Computed values

[r²SCAN] Heusler AlRu₂Ti (space group Fm-3m, cubic): unit-cell volume (Z = 4) = 222.4 Å³
[r²SCAN] alpha-Li₂O: unit-cell volume = 95.17 Å³, number of formula units Z = 4
[B3LYP] wolframite-type MoMnO₄ (space group P2/c, monoclinic): unit-cell volume = 141.2 Å³, number of formula units Z = 2
[PET-OMat-S+D3(BJ) (machine-learned potential)] orthorhombic SnSrO₃ (space group Pnma, orthorhombic): unit-cell volume = 270.2 Å³, number of formula units Z = 4
[PBEsol] Ga3AlN2As2 (space group Cm): unit-cell volume = 265.1 Å³, number of atoms in the cell = 16
[SevenNet-0+D3(BJ) (machine-learned potential)] wurtzite BP (space group P6₃mc, hexagonal): unit-cell volume = 45.76 Å³, number of formula units Z = 2
[r²SCAN+rVV10] LiSbTe₂ (space group R-3m, rhombohedral): unit-cell volume (hexagonal axes, Z = 3) = 338.3 Å³
[revTPSS] cubic Laves phase Ir₂La: unit-cell volume = 446.6 Å³, number of formula units Z = 8
[r²SCAN] InCuTi₃ (space group C2/m, monoclinic): unit-cell volume = 339.2 Å³, number of formula units Z = 4
[MS2] Sr2AlNbO6 (space group Fm-3m): unit-cell volume = 477.4 Å³, number of formula units Z = 4
[vdW-DF-cx] NiMnTiHf (space group P4mm, tetragonal): unit-cell volume (4 atoms) = 56.50 Å³, volume per atom = 14.12 Å³
[HSE06] PtCo₂Nb (space group Fm-3m, cubic): unit-cell volume (Z = 4) = 226.3 Å³
[PBEsol] BiRuTiLi (space group F-43m, cubic): unit-cell volume (Z = 4) = 254.5 Å³
[OFR2] La₂S₃ (space group P-3m1, trigonal): unit-cell volume (5 atoms) = 129.2 Å³
[r²SCAN+U] LiNpO₆As (space group P-1, triclinic): unit-cell volume = 256.9 Å³, number of atoms in the cell = 18
[PBEsol] Fr₂Sb₃ (space group Fmmm, orthorhombic): unit-cell volume = 1946 Å³, number of formula units Z = 8